DFT results

| Formula | Space group | Functional | Remark | V_O hopping barrier E_mig for the easiest percolating pathway [eV] |
|---|---|---|---|---|
| FeNi2O6Sb | R3, no. 146 | r2SCAN+U (on a learned potential's structures, which DFT didn't relax again where its forces were small, with any size correction from that potential's own relaxations) | here with no correction for the supercell's size | 1.38 |